- trigonal ZnHg2S3 (P-3m1, No. 164): PBEsol unit cell volume 113.0 Å³, number of atoms in the cell 6
- rhombohedral NiTiSi4 (R-3m, No. 166): PBEsol unit-cell volume (hexagonal axes, 18 atoms) 260.2 Å³
- tetragonal GaIn2As3 (P-4m2, No. 115): PET-OMAD-S+D3(BJ) (machine-learned potential) unit cell volume (12 atoms) 306.3 Å³
- cubic Ti3MgN4 (Pm-3m, No. 221): r2SCAN unit cell volume 75.84 Å³, number of atoms in the cell 8, volume per atom 9.480 Å³
- hexagonal AgCsS (P-6m2, No. 187): PBEsol unit cell volume 84.61 Å³, number of atoms in the cell 3, volume per atom 28.20 Å³
- MgZrRh (P4/nmm): r2SCAN+rVV10 conventional cell volume (6 atoms) 108.0 Å³
- monoclinic WLuCa2O6 (C2/m, No. 12): r2SCAN volume of the conventional unit cell 258.2 Å³, number of formula units Z 2
- CsCl-type CsBr (Pm-3m): PBE+D3(BJ) unit cell volume (2 atoms) 79.93 Å³
- orthorhombic SiS2 (Pna21, No. 33): PET-OMat-S+D3(BJ) (machine-learned potential) cell volume 253.0 Å³, number of formula units Z 4
- TiTaSb (I4/mmm): PET-OMat-S (machine-learned potential) conventional cell volume 236.4 Å³, number of formula units Z 4
- hexagonal Co6ZrSi2Ge4 (P-6m2, No. 187): PET-OMat-S (machine-learned potential) conventional cell volume (13 atoms) 167.1 Å³
- cubic W2Ni (Fm-3m, No. 225): MACE-MPA-0 (machine-learned potential) unit cell volume (Z = 4) 189.3 Å³
- tetragonal Sn2KCsCl6 (P4/mmm, No. 123): PBEsol cell volume 331.1 Å³, number of atoms in the cell 10
- FeAlSi (P4mm): r2SCAN unit-cell volume 40.83 Å³, number of atoms in the cell 3, volume per atom 13.61 Å³
- tetragonal BiBaH (I4/mmm, No. 139): r2SCAN+rVV10 conventional cell volume 368.6 Å³, number of formula units Z 4, volume per atom 30.72 Å³
- orthorhombic Li2CsF3 (Immm, No. 71): PBEsol unit-cell volume 159.5 Å³, number of formula units Z 2, volume per atom 13.29 Å³
- tetragonal AcTe2 (P4/nmm, No. 129): LDA unit cell volume 194.9 Å³, number of formula units Z 2, volume per atom 32.48 Å³
- orthorhombic MnYB4 (Pbam, No. 55): r2SCAN cell volume V 233.3 Å³, number of formula units Z 4
- monoclinic Cd5S2Se3 (C2, No. 5): PBEsol unit cell volume 533.7 Å³, number of formula units Z 2, volume per atom 26.69 Å³
- hexagonal Cu5Ca (P6/mmm, No. 191): PBEsol volume of the conventional unit cell 87.27 Å³, number of atoms in the cell 6, volume per atom 14.55 Å³
- hexagonal SnAg4Sc (P6/mmm, No. 191): r2SCAN unit cell volume (Z = 1) 116.2 Å³
- Rh2AuIn (Fm-3m): r2SCAN unit-cell volume 257.6 Å³, number of atoms in the cell 16, volume per atom 16.10 Å³
- tetragonal CdBaSi (P4/nmm, No. 129): r2SCAN+rVV10 cell volume V 167.6 Å³, number of atoms in the cell 6
- monoclinic C10H6Tl2F4N4 (C2/m, No. 12): HSE06+D3 conventional cell volume (52 atoms) 681.0 Å³